Simulation summary

crystal  space group  theory  result
Rb5 Se4 Tl1  Pmmn  r²SCAN+rVV10  unit-cell volume (20 atoms) 850.4 Å³
W2MoCo3  Pmm2  PBEsol  volume of the unit cell (Z = 1) 76.95 Å³; volume per atom 12.82 Å³
N4 Sc1 Zr4  I4/m  r2SCAN  cell volume V (18 atoms) 241.2 Å³
ZnTe  F-43m  r2SCAN  volume of the conventional unit cell 228.7 Å³; number of atoms in the cell 8
As1 Ca1 Pd2 Si1  Fmm2  HISS  unit cell volume (20 atoms) 356.4 Å³
ordered ZnAl$_{0.5}$In$_{0.5}$NO  Pc  LDA  unit cell volume (16 atoms) 189.9 Å³
Ir2 Sc1 Ta1  Cmmm  MACE-MPA-0 (machine-learned potential)  cell volume V (Z = 2) 131.0 Å³
zinc molybdate (ZnMoO$_4$)  I$\bar{4}$  r2SCAN  unit cell volume 299.5 Å³; number of formula units Z 2